{"compound": "LiRhGa2", "space_group": "Fm-3m", "method": "DFT (r2SCAN)", "unit-cell volume [Å³]": 216.8, "number of formula units Z": 4}
{"compound": "CuCd2O3", "space_group": "Immm, no. 71", "method": "DFT (r2SCAN)", "unit-cell volume (12 atoms) [Å³]": 144.4}
{"compound": "HfSi2O6", "space_group": "Cm, no. 8", "method": "DFT (r2SCAN)", "unit-cell volume [Å³]": 174.8, "number of formula units Z": 2}
{"compound": "CsTiI3", "space_group": "C2/m, no. 12", "method": "r2SCAN+U", "unit-cell volume [Å³]": 843.6, "number of formula units Z": 4}